crystal	symmetry	case	functional	result
ZrMoGe(001) slab	Pnma	thickness t = 4.1 Å	PBEsol+DMFT	electronic specific heat coefficient 8.433 mJ/(mol K²)
ScNiGa₂	Cmcm	-	DFT-r2SCAN	50 K vibrational entropy 8.4 J/(mol K); 100 K vibrational entropy 36.4 J/(mol K); 200 K vibrational entropy 88.0 J/(mol K); 298 K vibrational entropy 124.4 J/(mol K); 600 K vibrational entropy 191.6 J/(mol K); 1000 K vibrational entropy 242.0 J/(mol K)
V₃P	Pm3̄n	-	PBEsol+DMFT	electronic specific heat coefficient 5.068 mJ/(mol K²)
VWMo₁₄	Cmmm	-	DFT-r2SCAN	energy above hull (E_hull) 0.0 meV atom⁻¹; cohesive energy per atom 5.75 eV atom⁻¹; N(E_F) 0.50 per eV per atom; bare Sommerfeld coefficient 18.9 mJ/(mol K²); volumetric mass density 10.56 g/cc; ΔH_f (incl. SOC) -0.030 eV atom⁻¹